Q: What does DFT (r2SCAN) give for CaC2(001) (I4/mmm, tetragonal) (terminated by C over Ca, from the bulk band edges)?
A: The surface ionization energy is 6.21 eV.

Task: estimate the r²SCAN+rVV10 result for the (31-1) surface of Dy4MgS7 (C2/m) (remark: 4f levels left out).
Answer: surface ionization energy 5.21 eV

Task: estimate the DFT (LDA) result for a two-dimensional structure of ZrSn2Se6 (R-3, rhombohedral) (thickness of 3 layers).
Answer: surface ionization energy 6.20 eV

Q: What does hybrid DFT (HSE06) give for MnV4Se8(111) (F-43m, cubic) (terminated by V over 3 Se, from the bulk band edges)?
A: The surface ionization energy is 4.45 eV.